Formula & Space group & Functional & Calculated band gap [eV] \\
\hline
Hf₃SiO₈ & P4̄3m & evGW0 & 6.83 \\